Computed values

Formula; Space group; Theory; Result
PbCo2V; Fm-3m, No. 225; r2SCAN meta-GGA; "volume of the conventional unit cell (Z = 4) 224.7 Å³; volume per atom 14.05 Å³"
Ti6CuPd; Pm-3; r2SCAN meta-GGA; volume of the conventional unit cell (8 atoms) 125.7 Å³